DFT results

NiRu (Pmm2) | LDA | unit cell volume: 70.08 Å³ | number of formula units Z: 3
HfPt$_2$Se$_5$Te (P3m1) | rVV10 | unit cell volume (Z = 1): 216.6 Å³ | volume per atom: 24.07 Å³
Y$_2$O$_3$ (yttrium oxide) (Pccn) | PBEsol | volume of the unit cell (Z = 4): 288.6 Å³
GeSiN$_2$O (Cc) | SevenNet-l3i5 (machine-learned potential) | cell volume: 262.3 Å³ | number of atoms in the cell: 20
RbLaSi$_2$O$_6$ (P4/mmm) | MACE-MPA-0 (machine-learned potential) | unit-cell volume: 105.3 Å³ | number of formula units Z: 1
Ir$_7$Ag (Fm$\bar{3}$m) | r²SCAN | unit cell volume (32 atoms): 463.7 Å³ | volume per atom: 14.49 Å³
Sr3Ga2O6 (I4/mmm) | PBE0 | volume of the conventional unit cell (22 atoms): 298.5 Å³
MnFePd$_4$Al$_8$ (P2/m) | r²SCAN | cell volume (14 atoms): 210.1 Å³ | volume per atom: 15.01 Å³
RbAgMnI$_4$ (I$\bar{4}$) | r²SCAN+U | cell volume V: 601.7 Å³ | number of formula units Z: 2
K$_2$Li$_2$Ba$_4$Ag$_4$Po$_3$Te$_9$ (Pmm2) | r²SCAN+rVV10 | volume of the unit cell (24 atoms): 750.2 Å³
SnPb$_5$Si$_2$ (P3m1) | r²SCAN+SOC | unit cell volume (Z = 1): 278.5 Å³
Mg2Zn2SnSiO8 (Imm2) | PBEsol | volume of the conventional unit cell: 295.5 Å³ | number of formula units Z: 2
Rb6SbPTe8 (Amm2) | PET-OMat-S (machine-learned potential) | unit-cell volume (Z = 2): 1436 Å³ | volume per atom: 44.88 Å³
AgZn$_2$InO$_4$ (I$\bar{4}$2m) | r²SCANh | volume of the conventional unit cell: 219.0 Å³ | number of formula units Z: 2 | volume per atom: 13.68 Å³
chalcopyrite CuGaSe2 (I-42d) | rVV10 | volume of the unit cell (16 atoms): 370.4 Å³ | volume per atom: 23.15 Å³
B7NAs6 (I-4m2) | PET-OMat-S (machine-learned potential) | volume of the conventional unit cell (Z = 2): 356.7 Å³